Formula & Space group & Theory & Result \\
\hline
Sb1 Sn3 V12 & Pmmm, orthorhombic & DFT-r2SCAN & orbital-resolved DOS at E_F for V 3d (eV⁻¹ per V atom) 0.72; orbital-resolved DOS at E_F for Sn 5s (eV⁻¹ per Sn atom) 0.008; orbital-resolved DOS at E_F for Sn 5p (eV⁻¹ per Sn atom) 0.087; orbital-resolved DOS at E_F for Sb 5s (eV⁻¹ per Sb atom) 0.006; orbital-resolved DOS at E_F for Sb 5p (eV⁻¹ per Sb atom) 0.067 \\
La4 P1 Sn2 & C2/m, monoclinic & DFT-r2SCAN & orbital-resolved DOS at E_F for La 5d (eV⁻¹ per La atom) 0.90; orbital-resolved DOS at E_F for La 4f (eV⁻¹ per La atom) 0.068; orbital-resolved DOS at E_F for Sn 5s (eV⁻¹ per Sn atom) 0.013; orbital-resolved DOS at E_F for Sn 5p (eV⁻¹ per Sn atom) 0.18; orbital-resolved DOS at E_F for P 3p (eV⁻¹ per P atom) 0.096 \\
Bi1 O6 Os2 & C2/c, monoclinic & DFT-r2SCAN & orbital-resolved DOS at E_F for Bi 6s (eV⁻¹ per Bi atom) 0.009; orbital-resolved DOS at E_F for Bi 6p (eV⁻¹ per Bi atom) 0.086; orbital-resolved DOS at E_F for Os 5d (eV⁻¹ per Os atom) 0.87; orbital-resolved DOS at E_F for O 2p (eV⁻¹ per O atom) 0.15 \\
C1 Ni2 Si2 Y2 & C2/m, monoclinic & DFT-r2SCAN & orbital-resolved DOS at E_F for Y 4d (eV⁻¹ per Y atom) 0.66; orbital-resolved DOS at E_F for Ni 3d (eV⁻¹ per Ni atom) 0.71; orbital-resolved DOS at E_F for Si 3p (eV⁻¹ per Si atom) 0.31; orbital-resolved DOS at E_F for C 2p (eV⁻¹ per C atom) 0.57 \\